Computed values

| Compound | Space group | Theory | Result |
|---|---|---|---|
| Sc<sub>3</sub>Au | Immm, no. 71 | r²SCAN | cell volume V (8 atoms) 173.7 Å³ |
| InAlAsP | P222<sub>1</sub>, no. 17 | r²SCAN | unit cell volume 193.5 Å³; number of formula units Z 2 |
| Au<sub>4</sub>CoGa | Cmmm, no. 65 | r²SCAN | cell volume V (Z = 2) 194.4 Å³ |
| BaCd | R-3m, no. 166 | PET-OMAD-S (machine-learned potential) | volume of the conventional unit cell (hexagonal axes) 214.7 Å³; number of atoms in the cell 6; volume per atom 35.79 Å³ |
| IrPtO<sub>4</sub> | Cmmm, no. 65 | GGA-PBE | cell volume V (Z = 2) 132.5 Å³; volume per atom 11.04 Å³ |
| CsInSnBr4 | I4mm | r²SCAN+rVV10 | cell volume V (14 atoms) 562.7 Å³ |
| Gd<sub>2</sub>Co<sub>3</sub>Zn<sub>14</sub> | R-3m, no. 166 | r²SCAN | volume of the conventional unit cell (hexagonal axes) 853.3 Å³; number of formula units Z 3 |
| CdHg<sub>4</sub>Te<sub>5</sub> | R3m, no. 160 | Stillinger-Weber (force field) | cell volume V (hexagonal axes) 1013 Å³; number of formula units Z 3 |
| Hf3NbAl2C2 | P3m1 | r²SCAN+SOC | conventional cell volume (8 atoms) 127.5 Å³ |
| SrZnOTe | R3m | r²SCAN | cell volume V (hexagonal axes) 281.4 Å³; number of formula units Z 3; volume per atom 23.45 Å³ |
| WTiSi<sub>3</sub>C<sub>5</sub> | P3m1, no. 156 | GGA-PBEsol | volume of the conventional unit cell 113.2 Å³; number of formula units Z 1 |
| Gd6Ag23Ge | Fm-3m | PBE+U | cell volume V 2492 Å³; number of formula units Z 4 |